First-principles data

orthorhombic NaCa$_{4}$(BO$_{3}$)$_{3}$ (Ama2) / r2SCAN shifted to the HSE06 gap / static index of refraction (electronic only): 1.70 / high-frequency dielectric constant: 2.88 / n at 589 nm: 1.71 / long-wavelength birefringence: 0.039 / optical birefringence at 589 nm: 0.041 / Abbe coefficient: 61
trigonal copper tantalum fluoride (Cu$_{2}$TaF$_{8}$) (P$\bar{3}$m1) / r2SCAN+U / visible light transmittance of a 10 nm film: 97 % / width of the hyperbolic frequency range: 1.03 eV / mean imaginary dielectric constant ε₂ due to interband transitions at wavelengths of 800 to 2500 nm: 0.00
La2N2Se (C2/c), holes / HSE06 + SOC / Seebeck coefficient S at T = 900 K and doping concentration 1e+18 cm⁻³: 708 μV/K / Seebeck coefficient S at T = 900 K and doping concentration 1e+19 cm⁻³: 519 μV/K / Seebeck coefficient S at T = 900 K and doping concentration 1e+20 cm⁻³: 322 μV/K / Seebeck coefficient S at T = 900 K and doping concentration 1e+21 cm⁻³: 137 μV/K
amorphous Si26As22Ge8Se44 / r2SCAN with HSE06's shift (remark: a learned potential made the glass) / refractive index n at λ = 1550 nm: 2.571
monoclinic barium zirconium tungsten nitride (BaZrWN$_{4}$) (P2$_{1}$/m) / r2SCAN meta-GGA / closest W–N contact distance: 1.79 Å / closest Zr–N contact distance: 2.15 Å / closest Ba–N contact distance: 2.57 Å
stibnite diantimony trisulfide (Pnma), $\mathrm{O_{S}}$, Wyckoff 4c, x = 0.2, y = 0.25, z = 0.31 / r2SCAN+rVV10 with HSE06 band edges (remark: further charges may be stable) / zero-phonon line (ZPL) for hole capture at q = -2: 1.20 eV / relaxation energy E$_{rel}$ (hole capture, initial charge -2): 0.41 eV / mean phonon energy ħω for hole capture at q = -2: 17 meV / lower-bound estimate of the Huang–Rhys parameter S for hole trapping in charge state -2: 25.1 / classical energy barrier for hole capture by multiphonon emission at charge -2: 0.38 eV / free-to-bound emission peak (radiative hole capture, initial q = -2): 0.79 eV
monoclinic EuSbO$_{4}$ (P2$_{1}$/c) / r2SCAN meta-GGA / rms displacement of Eu along the a axis at 298 K: 0.077 Å / square root of the b-axis mean-square displacement of Eu at 298 K: 0.062 Å / root-mean-square displacement of europium along the c axis at 298 K: 0.060 Å / rms displacement of Sb along the a axis at 298 K: 0.056 Å / square root of the b-axis mean-square displacement of Sb at 298 K: 0.054 Å / root-mean-square displacement of antimony along the c axis at 298 K: 0.052 Å
Zr4Fe (I4/m) / r2SCAN meta-GGA / shear modulus G: 31.6 GPa / E-modulus: 85.5 GPa / Poisson's ratio: 0.35 / density: 6.81 g/cm3 / bulk modulus: 95.4 GPa / universal anisotropy factor A$_{U}$: 0.86
hexagonal ThHg$_{2}$ intermetallic (P6$_{3}$/mmc) / r2SCAN meta-GGA / Drude plasma frequency: 1.75 eV / root-mean-square Fermi velocity: 3.25 ×10⁵ m/s / ρ·λ: 67.1 ×10⁻¹⁶ Ω m² / minimum plasma frequency: 1.42 eV / largest principal plasma frequency: 1.90 eV / ρλ along the most favorable axis: 62.9 ×10⁻¹⁶ Ω m²
cubic V$_{6}$MoFe intermetallic (Pm$\bar{3}$), neutral vanadium-on-Fe antisite defect, 32 atoms per supercell / SCAN+rVV10 / electronic density of states near the Fermi level (within about 0.4 eV): 1.094 states/eV per atom
RuAl (100) (Pm$\bar{3}$m)/AlGaAs$_{2}$ (100) (P$\bar{4}$m2) [zincblende (110)] interface / r2SCAN+rVV10 / minimum distance across the interface d$_{min}$: 2.40 Å / dipole-induced potential shift at the interface: -0.07 eV
Tl2US3 (P21/m) / r2SCAN+rVV10 / m$_{e}$*: 5.80 m₀